Simulation summary

r2SCAN gives trigonal Sr6Au2N3Cl [P-3m1, no. 164] an E_form of -1.05 eV atom⁻¹. r2SCAN gives monoclinic VCoP [P21/m, no. 11] a computed band-gap energy of 0.00 eV. HSE06 gives trigonal Sn2ZrS4Te2 [P-3m1, no. 164] (-1.5% uniaxial strain parallel to [11-20]) a computed band-gap energy of 0.00 eV. r2SCAN gives tetragonal Fe2CoIr5 [I4/mmm, no. 139] a magnetic moment of 0.00 μB/atom. r2SCAN+U predicts that orthorhombic Co2O3 [Pbca, no. 61] has a K/μ of 1.57, a longitudinal sound velocity of 8.84 km/s, a shear wave velocity of 5.19 km/s, an average sound velocity of 5.75 km/s, a Debye temperature θ_D of 844 K and a minimum phonon thermal conductivity of 2.6 W/(m·K). r2SCAN gives tetragonal Cs3PtO4 [I4/mmm, no. 139] a computed minimum vertical gap between the valence and conduction bands of 0.93 eV and a computed E_g^SOC of 0.79 eV. r2SCAN+U gives rhombohedral Ni2FeRhO6 [R3, no. 146] (at T = 300 K) a lattice thermal conductivity (k_L) of 13 W/(m·K), a lattice thermal conductivity without isotope scattering of 13 W/(m·K), a phonon thermal conductivity κ_ph in grains of size 100 nm of 7.9 W/(m·K), a lattice heat diffusivity of 4.2 mm²/s, a volumetric heat capacity at constant volume of 3.21 MJ/(m³ K) and an anharmonic phonon linewidth as a percentage of phonon frequency (weighted by heat capacity) of 1.4. r2SCAN gives triclinic KCdSbBrCl5 [P1, no. 1] a V/N of 31.7 Å3/atom. r2SCAN gives LiNdTi2O6 [Pmc21] a B_0 of 142 GPa. anisotropic Eliashberg theory in r2SCAN gives cubic Mg3ZnN [Pm-3m, no. 221] an anisotropic Eliashberg T_c (r2SCAN, with any spin-orbit correction) of 0.5 K. r2SCAN predicts that orthorhombic Sr3In3Ga2 [Cmcm, no. 63] has a shear modulus μ of 27.8 GPa, a Young's modulus of elasticity of 67.5 GPa, a lateral contraction ratio ν of 0.21, a density of 5.38 g cm⁻³, a bulk modulus under hydrostatic loading of 39.3 GPa and a universal anisotropy of 0.19. r2SCAN predicts that orthorhombic Eu(BH4)2 [Pbcn, no. 60] has an EFG V_zz (Eu) of 7.58 ×10²¹ V/m², a Eu-site field-gradient asymmetry parameter of 0.38, a magnitude of C_Q(Eu) of 166 MHz, a Eu NQR frequency ν_NQR (highest line) of 48.3 MHz, an EFG V_zz (B) of 0.28 ×10²¹ V/m² and a B-site field-gradient asymmetry parameter of 0.33. r2SCAN predicts that YZr4Ru5 [P4/mmm] has a CIE L* of 75, a colour parameter a* of 4, a yellowness (b*) of 2 and a chroma C* of 5. r2SCAN gives tetragonal MnRhCuAu [I-4m2, no. 119] a product of resistivity and electron mean free path along the least favourable axis of 17.3 ×10⁻¹⁶ Ω m². r2SCAN+rVV10 predicts that the ML phosphorene/Ir(111) interface (remark: the sheet didn't stay whole) has a W_ad (unrelaxed) of 3.51 J m-2, a vertical separation d_z at the interface of 2.02 Å, a WF of the contact of 5.61 eV and a change in vacuum level upon adsorption of the 2D material of -1.26 eV. r2SCAN predicts that rhombohedral Sr2Mg16Zn [R3m, no. 160] has a density of electronic states at ε_F of 0.45 per eV per atom. SevenNet-0 (machine-learned potential) predicts that tetragonal CaGa3Al [I4mm, no. 107] has a lowest zone-center optical phonon frequency (negative if imaginary) of 42.82 1/cm. r2SCAN+rVV10 gives Ba2SiP4 [Pnma] an electron effective mass m_n* (density of states) of 2.0 m_0, an effective DOS N_c (T = 300 K) of 7.1e+19 cm⁻³, a splitting between the lowest and second-lowest conduction bands of 0.00 eV, a hole effective mass m_h* of 1.3 m_0, a hole density-of-states effective mass of 2.2 m_0 and a valence band effective density of states N_v at 300 K of 8e+19 cm⁻³. r2SCAN predicts that monoclinic RuOF2 [P21/c, no. 14] has a site-averaged Ru spin moment (incl. induced contributions) of 1.1 μB. r2SCAN predicts that ScIrGe [Pnma] has a V/N of 16.7 Å3/atom. r2SCAN predicts that orthorhombic PtIn3 [Cmcm, no. 63] has a shear modulus μ of 33.2 GPa, a Young's modulus of elasticity of 88.5 GPa, a lateral contraction ratio ν of 0.33, a density of 10.4 g cm⁻³, a bulk modulus under hydrostatic loading of 87.8 GPa and a universal anisotropy of 1.0. r2SCAN gives WAlB MAB phase a plasma frequency of 3.39 eV, a root-mean-square Fermi velocity of 5.29 ×10⁵ m/s, an interconnect figure of merit ρλ of 24.1 ×10⁻¹⁶ Ω m², a smallest principal plasma frequency of 2.19 eV, a max. plasma freq. of 4.28 eV and a ρ_0λ along the best axis of 15.6 ×10⁻¹⁶ Ω m². As measured, K2SnCl6 (I1_1 type, Fm-3m) has a refractive index of 1.6574 (at 589 nm). r2SCAN+rVV10 shifted to the HSE06 gap gives tetragonal K2SnCl6 a static index of refraction (electronic only) of 1.74, an ion-clamped dielectric constant of 3.02, an index of refraction at 589 nm of 1.77, a Δn (long-wavelength limit) of 0.005, an optical birefringence at 589 nm of 0.006 and an Abbe number of 34. HSE06 predicts that the (O_i–As_Si) defect complex in alpha-quartz SiO2 (remark: the host may rearrange around As_Si–O_i(-3); As_Si–O_i(-3) may not be converged; shallow levels aren't counted) has a lowest stable charge state of -3 e. r2SCAN shifted to the HSE06 gap gives monoclinic NpNb2O8 [C2/m, no. 12] an index of refraction for b-polarized light (589 nm) of 2.15, a principal refractive index at 589 nm (axis inclined 44° to c) of 2.21 and a n (λ = 589 nm, E at 32° to a) of 2.32. r2SCAN predicts that Ca2Pd3CuSn4 [P-4m2] has an electron occupation of the 4d subshell per palladium atom of 9.4, a band center ε_4d − E_F of occupied Pd states of -3.45 eV, an electron occupation of the 3d subshell per copper atom of 9.8, a band center ε_3d − E_F of occupied Cu states of -3.14 eV, an electron occupation of the 5s subshell per tin atom of 1.5 and a band center ε_5s − E_F of occupied Sn states of -7.61 eV. MACE-MPA-0 (machine-learned potential) gives tetragonal PtPd5As [P4/mmm, no. 123] a G_VRH of 53.37 GPa, a modulus of elasticity (Hill average) of 144.1 GPa, an elastic stiffness constant C11 of 203.1 GPa, an elastic stiffness constant C12 of 129.9 GPa, an elastic stiffness constant C13 of 135.9 GPa and an elastic stiffness constant C33 of 233.6 GPa. HSE06 gives orthorhombic YAuGeTe3 [Cmcm, no. 63] a computed E_g^SOC of 0.00 eV. r2SCAN predicts that monoclinic Ca2Ir2Zn [C2/c, no. 15] has a local magnetic moment on Ir of 0.31 μB. r2SCAN+rVV10 gives rhombohedral Rb4CeY3Te8 [R-3m, no. 166] an EFG V_zz (Y) of 0.54 ×10²¹ V/m² and an Y-site field-gradient asymmetry parameter of 0.68. r2SCAN+U gives monoclinic Cs3Co2F9 [C2/c, no. 15] a hull distance of 10 meV per atom and a density of 4.52 g cm⁻³. r2SCAN with HSE06 band edges gives the TiIr3/SiGe(100) interface (remark: this method failed its lab check) an E_c − E_F at the interface of 0.78 eV and an E_F − E_v at the interface of 0.26 eV.